Simulation summary

* Ge2 Ni6 Sc3(110) in Im3̄m: RPBE RPBE adsorption energy of H -1.08 eV, RPBE adsorption energy of S -3.16 eV, RPBE adsorption energy difference E_ads(H) − E_ads(S) 2.09 eV
* Cu3 Ni12 V4 Zn1(001) in P2₁/m, slab: large: RPBE RPBE adsorption energy of H -0.29 eV, RPBE adsorption energy of S -0.90 eV, RPBE adsorption energy difference E_ads(H) − E_ads(S) 0.61 eV
* Al3 Fe4(001) in I4/mmm: RPBE RPBE adsorption energy of H -0.06 eV, adsorption energy of CH₃ calculated with the RPBE functional 0.40 eV, RPBE-calculated ΔE_ads(H) − ΔE_ads(CH₃) -0.46 eV